Simulation summary

1. Zn₅AuCu₆ (Immm, No. 71): DFT (r2SCAN) unit cell volume (24 atoms) 307.4 Å³, volume per atom 12.81 Å³
2. Hf₃YSb₂ (P4/nmm, No. 129): DFT (r2SCAN) unit-cell volume 282.6 Å³, number of atoms in the cell 12, volume per atom 23.55 Å³